Calculated properties

Cl2 In1 Tl1 (space group Fm-3m, No. 225) by r²SCAN+rVV10, harmonic → lowest Γ-point optical phonon frequency (r2SCAN, negative if imaginary) 25 cm⁻¹, highest optical phonon frequency at the Gamma point calculated with r2SCAN without LO/TO splitting 140 cm⁻¹, lowest cell-doubling phonon frequency (r2SCAN, negative if imaginary) -21 cm⁻¹, r2SCAN imaginary soft-mode frequency (most negative value, 0 if none) -21 cm⁻¹, max. phonon freq. (r2SCAN) 173 cm⁻¹
RbOH·2H2O (space group P4mm) by r²SCAN+rVV10, harmonic → lowest Γ-point optical phonon frequency (r2SCAN, negative if imaginary) 89 cm⁻¹, highest optical phonon frequency at the Gamma point calculated with r2SCAN without LO/TO splitting 3799 cm⁻¹, lowest cell-doubling phonon frequency (r2SCAN, negative if imaginary) 47 cm⁻¹, r2SCAN imaginary soft-mode frequency (most negative value, 0 if none) 0 cm⁻¹, max. phonon freq. (r2SCAN) 3801 cm⁻¹, first moment of the normalized r2SCAN phonon density of states 1048 cm⁻¹
Br2 Fr2 I4 Po1 (space group I4/mmm, No. 139) by r²SCAN+rVV10, harmonic → lowest Γ-point optical phonon frequency (r2SCAN, negative if imaginary) 7 cm⁻¹, highest optical phonon frequency at the Gamma point calculated with r2SCAN without LO/TO splitting 168 cm⁻¹, lowest cell-doubling phonon frequency (r2SCAN, negative if imaginary) 17 cm⁻¹, r2SCAN imaginary soft-mode frequency (most negative value, 0 if none) 0 cm⁻¹, max. phonon freq. (r2SCAN) 189 cm⁻¹, first moment of the normalized r2SCAN phonon density of states 67 cm⁻¹
B4 Nb1 Y1 (space group P6/mmm, No. 191) by r²SCAN, harmonic → lowest Γ-point optical phonon frequency (r2SCAN, negative if imaginary) 193 cm⁻¹, highest optical phonon frequency at the Gamma point calculated with r2SCAN without LO/TO splitting 755 cm⁻¹, lowest cell-doubling phonon frequency (r2SCAN, negative if imaginary) 125 cm⁻¹, r2SCAN imaginary soft-mode frequency (most negative value, 0 if none) 0 cm⁻¹, max. phonon freq. (r2SCAN) 776 cm⁻¹, first moment of the normalized r2SCAN phonon density of states 472 cm⁻¹
Cs2 I4 Sr1 (space group I4/mmm, No. 139) by r²SCAN+rVV10, harmonic → lowest Γ-point optical phonon frequency (r2SCAN, negative if imaginary) 37 cm⁻¹, highest optical phonon frequency at the Gamma point calculated with r2SCAN without LO/TO splitting 100 cm⁻¹, lowest cell-doubling phonon frequency (r2SCAN, negative if imaginary) -6 cm⁻¹, max. phonon freq. (r2SCAN) 119 cm⁻¹
C4 Cu1 Rb3 (space group R-3m, No. 166) by r²SCAN, harmonic → lowest Γ-point optical phonon frequency (r2SCAN, negative if imaginary) 62 cm⁻¹, highest optical phonon frequency at the Gamma point calculated with r2SCAN without LO/TO splitting 1919 cm⁻¹, lowest cell-doubling phonon frequency (r2SCAN, negative if imaginary) 16 cm⁻¹, r2SCAN imaginary soft-mode frequency (most negative value, 0 if none) 0 cm⁻¹, max. phonon freq. (r2SCAN) 1919 cm⁻¹, first moment of the normalized r2SCAN phonon density of states 319 cm⁻¹
Ag1 Na1 Se4 Y2 (space group P2/m, No. 10), element: Ag by r²SCAN+rVV10, harmonic → lowest Γ-point optical phonon frequency (r2SCAN, negative if imaginary) 32 cm⁻¹, highest optical phonon frequency at the Gamma point calculated with r2SCAN without LO/TO splitting 221 cm⁻¹, lowest cell-doubling phonon frequency (r2SCAN, negative if imaginary) 15 cm⁻¹, r2SCAN imaginary soft-mode frequency (most negative value, 0 if none) 0 cm⁻¹, max. phonon freq. (r2SCAN) 237 cm⁻¹, first moment of the normalized r2SCAN phonon density of states 127 cm⁻¹
RuRhSb2 (space group Pmc21), element: Sb by r²SCAN, harmonic → lowest Γ-point optical phonon frequency (r2SCAN, negative if imaginary) 86 cm⁻¹, highest optical phonon frequency at the Gamma point calculated with r2SCAN without LO/TO splitting 252 cm⁻¹, lowest cell-doubling phonon frequency (r2SCAN, negative if imaginary) 61 cm⁻¹, r2SCAN imaginary soft-mode frequency (most negative value, 0 if none) 0 cm⁻¹, max. phonon freq. (r2SCAN) 254 cm⁻¹, first moment of the normalized r2SCAN phonon density of states 156 cm⁻¹